Calculated properties

## La2In2Si in Cmcm
DFT (r2SCAN) results
number of 5p electrons per indium atom in filled states: 2.1
DOS-weighted average of E − E_F over occupied In 5p states: -2.49 eV
number of 3p electrons per silicon atom in filled states: 2.9
DOS-weighted average of E − E_F over occupied Si 3p states: -2.20 eV

## SnNiSbO₆ in No. 15
r2SCAN+U results
hole mass 13° off the ab-plane normal: 1.7 m_e
effective hole mass along a direction 13° from the a axis: 5.0 m_e
effective mass of holes in the b direction: 15 m_e

## Ba2HoCu3O7 in Pmmm
DFT (r2SCAN) results
C11: 243 GPa
C12: 129 GPa
C13: 69.3 GPa
C22: 273 GPa
C23: 65.9 GPa
C33: 161 GPa

## MnGe₂O₆ in No. 136, evaluated at temperature T = 600 K
r2SCAN+U results
50% thermal conductivity accumulation frequency at 100 nm grain size: 153 cm⁻¹
90% thermal conductivity accumulation frequency at 100 nm grain size: 332 cm⁻¹

## ZnIrNiY₂ in No. 44
DFT (r2SCAN) results
interband contribution to ε_2 at 3 eV: 13
interband contribution to ε_2 at 5 eV: 6.8

## Ge18Si5 in I-43m
DFT (r2SCAN) results
cell volume per atom: 24 Å³ per atom

## hexagonal WSi₂ in No. 180, N_Si, defect formation energy minimized over growth conditions
r2SCAN with HSE06 band edges results
charge-state -3 formation energy (E_F at the VB maximum): 4.77 eV

## Sn₃In₂S₇ in No. 11, free holes
r2SCAN with spin–orbit coupling results
remark: The undoped crystal's own electrons and holes change the coefficient by 10 μV/K or more up to 10¹⁸ per cm³ at 600 K and up to 10¹⁹ at 900 K, and the second set's often at heavier doping and lower temperature too. Those values hang on the gap, and on giving electrons and holes the same relaxation time. r2SCAN usually makes a gap too narrow. HSE06 gives these bands a gap of 1.02 eV
S (300 K, doping 1e+18 cm⁻³): 518 μV/K
S (300 K, doping 1e+19 cm⁻³): 321 μV/K
S (300 K, doping 1e+20 cm⁻³): 135 μV/K